{"formula": "AgCuIn2Se4", "sg": "I-4, No. 82", "xc": "PBE", "unit-cell volume [Å³]": 433.1, "number of atoms in the cell": 16, "volume per atom [Å³]": 27.07}
{"formula": "HfMnFeP2", "sg": "F222, No. 22", "xc": "TM", "unit cell volume [Å³]": 250.7, "number of atoms in the cell": 20, "volume per atom [Å³]": 12.54}
{"formula": "KNaGa3", "sg": "I4/mmm, No. 139", "xc": "r²SCAN", "unit cell volume (Z = 4) [Å³]": 508.4}
{"formula": "Si2(CN2)N2", "sg": "Aea2, No. 41", "xc": "r²SCAN", "conventional cell volume [Å³]": 369.3, "number of atoms in the cell": 28, "volume per atom [Å³]": 13.19}
{"formula": "RaSr2TeO6", "sg": "I-4, No. 82", "xc": "r²SCAN", "volume of the conventional unit cell [Å³]": 314.4, "number of formula units Z": 2, "volume per atom [Å³]": 15.72}
{"formula": "ordered BeSe0.25S0.75", "sg": "P-43m, No. 215", "xc": "PBEsol", "cell volume [Å³]": 118.7, "number of atoms in the cell": 8}
{"formula": "MgSnAs2", "sg": "Pna21", "xc": "r2SCAN+D3(BJ)", "unit cell volume (Z = 4) [Å³]": 435.9}
{"formula": "rock-salt SnTe", "sg": "Fm-3m", "xc": "PBEsol", "unit-cell volume [Å³]": 248.4, "number of formula units Z": 4, "volume per atom [Å³]": 31.05}
{"formula": "NdCu4Si2", "sg": "P4_2/mnm, No. 136", "xc": "r²SCAN", "volume of the unit cell [Å³]": 209.0, "number of atoms in the cell": 14}
{"formula": "RaAl4S7", "sg": "Pmn21", "xc": "r²SCAN", "cell volume [Å³]": 561.4, "number of atoms in the cell": 24}
{"formula": "BaMn2P2", "sg": "I4/mmm, No. 139", "xc": "HSE06+D3", "conventional cell volume [Å³]": 209.2, "number of formula units Z": 2}
{"formula": "BaAl4", "sg": "I4/mmm, No. 139", "xc": "r²SCAN", "unit-cell volume (Z = 2) [Å³]": 236.6}